When VO2 (I4/m) is calculated with r²SCAN+U shifted to the HSE06 gap, the calculated E_onset − E_g is 0.34 eV, the energy at which direct absorption first reaches 10 per micrometre is 2.84 eV, the direct-transition absorption coefficient α(589 nm) is 0.00 per μm and the maximum theoretical PV efficiency for a 0.5-micrometer-thick absorber (direct absorption only) is 8.9 %.

We ran r²SCAN+rVV10 on ordered Hg0.75Zn0.25Cl2 (R-3m, No. 166) and found that its convex hull distance ΔE_hull is 37 meV/atom, its E_coh per atom is 2.15 eV/atom, its density ρ is 5.39 g cm⁻³ and its DFT+SOC formation energy is -0.944 eV/atom.

When Ca on Ga's site next to interstitial Li in beta-Ga2O3 (C2/m) is calculated with hybrid DFT (HSE06), the pair binding energy (Ca_{Ga}⁰ + Li_{i}⁺ → (Ca_{Ga}–Li_{i})⁺, energy released on pairing) is 0.31 eV and the pair binding energy (Ca_{Ga}⁻ + Li_{i}⁺ → (Ca_{Ga}–Li_{i})⁰, energy released on pairing) is 0.58 eV.

When GdMg (P4/mmm) is calculated with DFT (r2SCAN), the elastic constant C11 is 52.9 GPa, the elastic constant C12 is 35.5 GPa, the elastic constant C13 is 31.3 GPa, the elastic constant C33 is 68.4 GPa, the elastic constant C44 is 40.2 GPa and the elastic constant C66 is 40.7 GPa.

We ran rigid-ion Morse (force field) on Al2TiO5 (Pnnm) (+3% biaxial strain in the (010) plane, other dimensions held) and found that its strain energy per atom is 21.72 meV/atom and its ⟨σ_∥⟩ (tension positive) is 9.224 GPa.

We ran DFT (PBEsol) on Cs2Pb2I2Cl3Br (Amm2, No. 38) (shear strain of +1.8% between the [100] and [001] directions) and found that its strain energy per atom is 0.175 meV/atom and its shearing stress is 0.083 GPa.

We ran DFT (r2SCAN) on chondrodite Mg5Si2O8F2 and found that its bulk modulus B_0 is 125 GPa.

We ran r²SCAN+rVV10 on Rb4Ce3PuS8 (R-3m) and found that its magnetic moment is 0.50 μB/atom.